DFT-r2SCAN predicts that monoclinic Sc2Ge2Se5 in #8 has a cell volume V of 429.7 Å³ and a number of formula units Z of 2.
DFT-PBE predicts that orthorhombic BaPtSb3 (barium platinum antimonide) in #42 has a cell volume V of 571.9 Å³ and a number of formula units Z of 4.
rev-vdW-DF2 gives tetragonal WCrO6 (tungsten chromium oxide) in #85 a cell volume V (16 atoms) of 205.9 Å³.
DFT-r2SCAN gives hexagonal Pt2Ge (platinum germanide) in #194 a cell volume V of 94.29 Å³ and a number of atoms in the cell of 6.